Simulation summary

O6PbSc2Zr (R32, no. 155) by SevenNet-0 (machine-learned potential) => volume of the unit cell (hexagonal axes) 394.7 Å³, number of atoms in the cell 30
BaF4O3Ti2 (C2/m, no. 12) by r²SCANh => unit-cell volume 266.4 Å³, number of atoms in the cell 20
FeMn2Rh3Si2 (R3m, no. 160) by r2SCAN => unit cell volume (hexagonal axes, Z = 3) 301.9 Å³, volume per atom 12.58 Å³
AlGaIn2OS5 (Cm, no. 8) by PBEsol => unit cell volume 378.2 Å³, number of atoms in the cell 20, volume per atom 18.91 Å³
O28OsSi7Y8 (Cm, no. 8) by revTPSS => volume of the conventional unit cell 1179 Å³, number of formula units Z 2
Ge2N2O (Imm2, no. 44) by MACE-MPA-0 (machine-learned potential) => conventional cell volume (10 atoms) 141.2 Å³
Cl6Eu5O4Si (C2/c, no. 15) by r2SCAN => unit-cell volume 1341 Å³, number of formula units Z 4
FeSi2 (P4/mmm) by PBE => unit cell volume 37.55 Å³, number of formula units Z 1